Simulation summary

Task: estimate the r2SCAN with HSE06 band edges result for the point defect V_{Cd} in ordered Cd₀.₇₅Zn₀.₂₅O [Pmn2₁, No. 31] (site 2a at 0 0.16 0, in the growth that favours it most) (remark: further charges may be stable).
Answer: E_form (EF at midgap) 4.31 eV